Simulation summary

GeSi3C3Sn [P3m1]; DFT-PBE; conventional cell volume (8 atoms) 114.3 Å³